1. monoclinic Sr$_2$LaTaO$_6$ in #7: r²SCAN cell volume 299.4 Å³, number of atoms in the cell 20
2. cubic ZnTiPt$_2$ in #225: PET-OMAD-S (machine-learned potential) unit cell volume (16 atoms) 234.9 Å³, volume per atom 14.68 Å³
3. hexagonal UZnGa in #194: PBEsol volume of the conventional unit cell 105.7 Å³, number of atoms in the cell 6, volume per atom 17.61 Å³
4. cubic MgLu$_3$O in #221: PET-OMAD-S (machine-learned potential) unit cell volume (5 atoms) 100.3 Å³, volume per atom 20.05 Å³
5. trigonal Sr$_3$ZrTi$_2$O$_9$ in #164: PBEsol cell volume V 188.1 Å³, number of formula units Z 1
6. monoclinic Ru$_6$Pt in #12: PET-OMAD-S (machine-learned potential) conventional cell volume (Z = 2) 189.9 Å³
7. Mn2FeWO6 in R3: PBE0 cell volume (hexagonal axes) 341.7 Å³, number of formula units Z 3
8. monoclinic Ga$_4$AlIn$_3$P$_8$ in #6: MACE-MPA-0 (machine-learned potential) unit cell volume 368.2 Å³, number of formula units Z 1